Computed values

Crystal  Space group  Theory  Result
Au2 Cu6 Zn1  C2/m  r²SCAN  distance to the convex hull 73 meV per atom; cohesive energy per atom 3.52 eV per atom; density of states at the Fermi level 0.27 per eV per atom; Sommerfeld parameter γ from the bare DOS at E_F 5.76 mJ/(mol K²); theoretical density 11.48 g/cm^3; energy of formation including the spin-orbit interaction -0.006 eV per atom
Al5 Hf1 Mn2  I4/mmm  r²SCAN  distance to the convex hull 0.0 meV per atom; cohesive energy per atom 4.24 eV per atom; density of states at the Fermi level 0.33 per eV per atom; Sommerfeld parameter γ from the bare DOS at E_F 6.24 mJ/(mol K²); theoretical density 5.79 g/cm^3; energy of formation including the spin-orbit interaction -0.388 eV per atom
AgAuSe2  C2/m  r²SCAN  distance to the convex hull 0.0 meV per atom; cohesive energy per atom 2.97 eV per atom; density of states at the Fermi level 0.14 per eV per atom; Sommerfeld parameter γ from the bare DOS at E_F 1.28 mJ/(mol K²); theoretical density 8.28 g/cm^3; energy of formation including the spin-orbit interaction -0.139 eV per atom
Mg3Au4Zn2  C2/m  r²SCAN  distance to the convex hull 68 meV per atom; cohesive energy per atom 2.83 eV per atom; density of states at the Fermi level 0.26 per eV per atom; Sommerfeld parameter γ from the bare DOS at E_F 5.58 mJ/(mol K²); theoretical density 10.86 g/cm^3; energy of formation including the spin-orbit interaction -0.418 eV per atom
Ti2GeH  I4/mcm  r²SCAN  distance to the convex hull 0.0 meV per atom; cohesive energy per atom 4.59 eV per atom; density of states at the Fermi level 0.45 per eV per atom; Sommerfeld parameter γ from the bare DOS at E_F 4.24 mJ/(mol K²); theoretical density 5.63 g/cm^3
Fe2 P12 W1  Pbcn  r²SCAN  distance to the convex hull 0.0 meV per atom; cohesive energy per atom 4.20 eV per atom; density of states at the Fermi level 0.04 per eV per atom; Sommerfeld parameter γ from the bare DOS at E_F 1.3 mJ/(mol K²); theoretical density 5.13 g/cm^3; energy of formation including the spin-orbit interaction -0.335 eV per atom
B12 Na1 Y1  Fm-3m  r²SCAN  distance to the convex hull 0.0 meV per atom; cohesive energy per atom 6.03 eV per atom; density of states at the Fermi level 0.04 per eV per atom; Sommerfeld parameter γ from the bare DOS at E_F 1.4 mJ/(mol K²); theoretical density 2.87 g/cm^3
H8 Mo2 Sr1  Cm  r²SCAN  distance to the convex hull 55 meV per atom; cohesive energy per atom 3.01 eV per atom; density of states at the Fermi level 0.16 per eV per atom; Sommerfeld parameter γ from the bare DOS at E_F 4.2 mJ/(mol K²); theoretical density 4.55 g/cm^3
Al2 Ca1 Pd1 Pt1  P4/nmm  r²SCAN  distance to the convex hull 2 meV per atom; cohesive energy per atom 4.80 eV per atom; density of states at the Fermi level 0.45 per eV per atom; Sommerfeld parameter γ from the bare DOS at E_F 5.35 mJ/(mol K²); theoretical density 7.01 g/cm^3; energy of formation including the spin-orbit interaction -0.980 eV per atom
Al1 In1 Sc1 Y1  P4mm  r²SCAN  distance to the convex hull 70 meV per atom; cohesive energy per atom 4.02 eV per atom; density of states at the Fermi level 0.45 per eV per atom; Sommerfeld parameter γ from the bare DOS at E_F 4.24 mJ/(mol K²); theoretical density 5.01 g/cm^3
Ag1 Zn1 Zr2  P4/mmm  r²SCAN  distance to the convex hull 83 meV per atom; cohesive energy per atom 4.07 eV per atom; density of states at the Fermi level 0.81 per eV per atom; Sommerfeld parameter γ from the bare DOS at E_F 7.60 mJ/(mol K²); theoretical density 7.75 g/cm^3
Co3 Fe2 Ni4  C2/m  r²SCAN  distance to the convex hull 68 meV per atom; cohesive energy per atom 4.73 eV per atom; density of states at the Fermi level 0.60 per eV per atom; Sommerfeld parameter γ from the bare DOS at E_F 12.78 mJ/(mol K²); theoretical density 8.84 g/cm^3